Calculated properties

| formula | symmetry | system | method | remark | result |
|---|---|---|---|---|---|
| Hf2Rh | Fd-3m | - | DFT (r2SCAN) | - | unscreened plasma energy of free electrons 2.22 eV; lowest plasmon 15.37 eV; sunlight absorbed by an opaque piece 45 %; daylight through a 10 nm film 24 %; mean interband ε2 from 800 to 2500 nm 39 |
| a-Hf0.1818Si0.1818N0.1818O0.4545 | - | point defect Na_i, site-to-site average | DFT (r2SCAN) | the same calculation in HSE06 failed its lab check in oxides; a learned potential made the glass | transition level above valence band (+1/0) 2.91 eV |
| PtPdNi4 | F-43m | on the lattice of MnPdNi4 | DFT (PBEsol) | - | lowest optical phonon at the zone centre (negative if imaginary) 33.95 cm⁻¹ |
| BaSr2AlO4F | I4/mcm, tetragonal | at 300 kelvin | DFT (r2SCAN) | - | frequency below which heat is carried in 100 nm grains (50%) 83 cm-1; frequency below which heat is carried in 100 nm grains (90%) 325 cm-1 |
| CsTl2CuCl5 | I422, tetragonal | - | r²SCAN+U+rVV10 | - | formation energy -1.3 eV per atom |
| Mn2FeV3(PO4)6 | P1, triclinic | - | r²SCAN+U shifted to the HSE06 gap | - | computed onset above band gap 0.01 eV; onset of direct absorption at 10 per μm 1.84 eV; direct absorption at 589 nm 2.7 per μm; efficiency of an ideal solar cell 0.5 μm thick by direct absorption 16.7 % |
| Y3Al5S12 | Ia-3d, cubic | - | DFT (r2SCAN) | - | nearest neighbours (Al–S) 2.24 Å; nearest neighbours (Y–S) 2.86 Å |
| ScTa2Ru5B2 | Cmmm, orthorhombic | - | DFT (r2SCAN) | - | volume 13 Å³ per atom |
| In6P3AsSb2 | P3m1, trigonal | under uniaxial strain of +2% in the [0001] direction, other dimensions fixed | DFT (PBEsol) | - | energy relative to the unstrained cell 3.597 meV/atom; uniaxial stress, positive in tension 1.996 GPa |
| Ti4Cu2In5 | P2/m, monoclinic | - | DFT (r2SCAN) | - | volume 18 Å³ per atom |
| WTa5Ti2 | P-4m2, tetragonal | - | DFT (PBEsol) | - | bulk modulus 199 GPa |
| α-Ga4GeO8 | - | - | DFT (r2SCAN) | - | gap slope with pressure 53.2 meV/GPa; computed gap slope with log volume -8.84 eV; computed least direct gap slope with log volume -9.01 eV; hydrostatic bulk modulus 166 GPa |